DFT results

| Compound | Symmetry | System | experiment | Method | Remark | Result |
|---|---|---|---|---|---|---|
| Pd₆SiSb₂ | P-62m | - | - | r²SCAN, from the optical spectrum | - | plasma energy of the free electrons 4.23 eV |
| Y₅Ir₂Ag₂ | Cmce | - | - | DFT (r2SCAN) | - | unscreened plasma energy of free electrons 2.44 eV; least unscreened plasma energy over polarisations 2.13 eV; lowest plasmon 11.72 eV; plasmonic quality −ε1/ε2 at 633 nm 0.28; sunlight absorbed by an opaque piece 43 %; daylight through a 10 nm film 28 % |
| NdBi₂O₄I | P4/mmm | - | - | DFT (r2SCAN) | - | mean electron effective mass 0.24 m_e |
| NbRuGa | P6₃/mmc | - | - | DFT (r2SCAN) | - | absorption of a small sphere in water (400 to 700 nm) 11 μm²/μm³; absorption of a small sphere in water (700 to 1350 nm) 3.8 μm²/μm³ |
| Si | I-43m | - | Si (Fd-3m): zone-centre LO phonon 63 meV, or 508 cm⁻¹ (300 K) | DFT (r2SCAN) | - | highest polar longitudinal frequency 517 cm-1 |
| CuAuF₄ | I4/mcm | - | - | DFT (r2SCAN) | - | wavelength (dip in reflectance) 500 nm; reflectance (dip in reflectance) 2 % |
| MgSe | R-3m | - | - | r²SCAN+rVV10 | elastically unstable | elastic constant (C11) 70.5 GPa; elastic constant (C12) 43.2 GPa; elastic constant (C13) 2.3 GPa; elastic constant (C33) 17.5 GPa; elastic constant (C44) -3.3 GPa; elastic constant (C14) -1.2 GPa |
| Cu2InAlSe4 | I-42m | - | - | r²SCAN shifted to the HSE06 gap | - | refractive index at 589 nm (across c) 2.93; refractive index at 589 nm (along c) 2.98 |
| K₄TlInCl₆ | C2/m | under biaxial strain of +1.5% in the (010) plane | - | hybrid DFT (HSE06) | - | lattice constant a 7.939 Å; lattice constant b 13.43 Å; lattice constant c 7.939 Å; density 2.863 g/cm³; mean distance to the nearest neighbour 3.186 Å; shortest distance from Cl to its first shell of neighbours 3.169 Å |
| CuAgHgSiSe₂Te₂ | Aem2 | - | - | MACE-MPA-0+D3(BJ) (machine-learned potential) | - | shear modulus (Hill average) 13.37 GPa; Young's modulus (Hill average) 36.78 GPa; highest zone-centre vibration of the computed cell 359.2 cm⁻¹; Poisson's ratio (Hill average) 0.376; longitudinal speed of sound in a polycrystal 3.244 km/s; transverse speed of sound in a polycrystal 1.448 km/s |
| Cs₄RbNaBi₂ | P-6m2 | - | - | r²SCAN+rVV10 | - | formation energy -0.50 eV/atom |
| Ti₂TaNb₃ | P3m1 | - | - | DFT (r2SCAN) | - | density of states within about 0.2 eV of the Fermi level 1.337 states/eV per atom; Drude plasma energy (mean over directions) 4.817 eV; Drude plasma energy (in the basal plane) 4.356 eV; Drude plasma energy (along c) 5.626 eV; resistivity times mean free path, ρλ (mean over directions) 8.139 10⁻¹⁶ Ω m²; resistivity times mean free path, ρλ (in the basal plane) 9.076 10⁻¹⁶ Ω m² |